Calculated properties

crystal, theory, result
−0.8%-strained Pt/Co3/Ag1 heterostructure, spin-polarised PBEsol, work function 4.61 eV
Pd(100)|NiO|NiO|MgO at −2% strain, VASP (PBE+U), work function 3.61 eV; ordering energy 71.2 meV; work of separation 0.773 J/m²